Within HSE06+D3, ZrSnSSe3 (space group P3m1) (at 1 GPa) is found to have a change in volume of -4.231 %.
Within r2SCAN, Y2P4O13 (space group C2221) is found to have an elastic constant (C44) of 29.6 GPa, an elastic constant (C55) of 42.7 GPa and an elastic constant (C66) of 17.2 GPa.
a Zn2GeSiAs4(110) slab (space group I-4) was studied in r2SCAN+rVV10, where its surface semilocal electron affinity equals 4.15 eV and its surface semilocal ionisation energy equals 5.16 eV.
Within r2SCAN with HSE06 band edges, N on Se's site in OsSbSe (space group P21/c) (in the growth that favours it most) (remark: further charges may be stable) is found to have a formation energy with Fermi level at valence band top (charge +1) of 3.14 eV, a formation energy with Fermi level at valence band top (charge 0) of 3.92 eV and a formation energy with Fermi level at valence band top (charge -1) of 4.64 eV.
Within r2SCAN+rVV10, the tetragonal ZnSnP2(100)/chalcopyrite MgGeP2(001) interface is found to have a shortest distance across of 2.33 Å.
ScPd7P2 (space group I4/mmm) was studied in r2SCAN, where its bulk modulus equals 169 GPa.
Sc3AsTe2 (space group C2/m) was studied in r2SCAN, where its elastic constant (C44) equals 55.5 GPa, its elastic constant (C55) equals 55.1 GPa, its elastic constant (C66) equals 44.9 GPa, its elastic constant (C15) equals -15.3 GPa, its elastic constant (C25) equals 16.2 GPa and its elastic constant (C35) equals 0.9 GPa.
Antisite calcium on the titanium sublattice in CaTiTeO6 (space group P312) (in the growth limit that most favours this defect) was studied in r2SCAN with HSE06 band edges (remark: further charges may be stable), where its formation energy with Fermi level at valence band top (charge -1) equals 6.33 eV and its formation energy with Fermi level at valence band top (charge -2) equals 8.58 eV.
Within r2SCAN, the (111) surface of L12 YPd3 (space group Pm-3m) (7.0 Å film) (remark: doubtful) is found to have a work function of 4.07 eV.
an α-sodium alanate(101) slab (Na termination above H) was studied in r2SCAN, where its surface energy equals 0.24 J/m2.
Fe2TaS3 (space group P21/m) was studied in r2SCAN+rVV10, where its resistivity times mean free path along worst axis equals 333 ×10⁻¹⁶ Ω m² and its spin polarisation of current equals -34 %.
A neutral Sc vacancy in LaScAl4 (space group C2/m) (36-atom cell) was studied in r2SCAN, where its density of states within about 0.4 eV of the Fermi level equals 0.518 states/eV per atom.